Simulation summary

At the r2SCAN+U level, titanium(III) oxide (C2/c, no. 15) shows an energy gain of the most stable altermagnetic configuration over the lowest non-altermagnetic one of -7.3 meV per magnetic atom.